First-principles data

r²SCAN gives CsCl-type YbPd a volume of the unit cell (Z = 1) of 41.64 Å³.

r²SCAN+D4 predicts that rock-salt sodium iodide has a volume of the unit cell of 263.4 Å³ and a number of atoms in the cell of 8.

vdW-DF-C09 gives HfCl3 [P-31m] a volume of the unit cell (8 atoms) of 182.2 Å³.

MACE-MPA-0 (machine-learned potential) gives Mo2WO9 [P-3m1, trigonal] a volume of the unit cell of 171.7 Å³, a number of formula units Z of 1 and a volume per atom of 14.31 Å³.

r²SCAN+SOC gives MgTi3N [Pm-3m] a volume of the unit cell of 72.95 Å³ and a number of atoms in the cell of 5.

PBE+U gives CoVNb2O8 [Cmm2, orthorhombic] a volume of the unit cell (24 atoms) of 276.0 Å³.

GGA-PBEsol predicts that Hf3Zr7TlC9Sb [P3m1, trigonal] has a volume of the unit cell (21 atoms) of 297.2 Å³.

GGA-PBEsol gives orthorhombic lithium thiogallate a volume of the unit cell (16 atoms) of 322.7 Å³ and a volume per atom of 20.17 Å³.

r²SCAN predicts that NiRu2Cu2Al5 [Cm, monoclinic] has a volume of the unit cell (Z = 2) of 280.7 Å³.

MACE-MPA-0 (machine-learned potential) predicts that In3ScO6 [R-3, rhombohedral] has a volume of the unit cell (hexagonal axes, Z = 6) of 798.6 Å³ and a volume per atom of 13.31 Å³.

GGA-PBEsol gives InAl4P5 [I-4] a volume of the unit cell (20 atoms) of 426.2 Å³.

HSE06+D3 gives Hf3TiSe8 [R-3m] a volume of the unit cell (hexagonal axes) of 916.5 Å³ and a number of formula units Z of 3.

GGA-PBE predicts that ScCoAl5 [P4/mmm] has a volume of the unit cell (Z = 1) of 113.6 Å³.

GGA-PBE predicts that La2Ni3Ga9 [Cmcm] has a volume of the unit cell of 968.8 Å³, a number of atoms in the cell of 56 and a volume per atom of 17.30 Å³.

PET-OMat-S (machine-learned potential) predicts that YNbGe [I4/mmm, tetragonal] has a volume of the unit cell (Z = 4) of 254.7 Å³ and a volume per atom of 21.22 Å³.

r²SCAN predicts that titanium dioxide(B) [C2/m, monoclinic] has a volume of the unit cell (24 atoms) of 285.5 Å³.